CaScPt2Zn (space group I-4m2) by r2SCAN meta-GGA => DOS at EF 0.41 per eV per atom
Bi3 In4 (space group R3̄, No. 148) by r2SCAN+rVV10 => DOS at EF 0.44 per eV per atom
Co7 W1 (space group Fm3̄m, No. 225) by r2SCAN meta-GGA => DOS at EF 0.90 per eV per atom
La3U2Tc4 (space group C2/m) by r2SCAN meta-GGA => DOS at EF 0.94 per eV per atom
Au2 Nb1 Pd2 (space group C2/m, No. 12) by r2SCAN meta-GGA => DOS at EF 0.37 per eV per atom
Al1 Ga3 (space group Imm2, No. 44) by r2SCAN meta-GGA => DOS at EF 0.38 per eV per atom
Li4 Pb1 Sn1 Sr2 (space group Pmm2, No. 25) by r2SCAN meta-GGA => DOS at EF 0.084 per eV per atom
Ca1 Pd3 Sc2 (space group P4/mmm, No. 123) by r2SCAN meta-GGA => DOS at EF 0.57 per eV per atom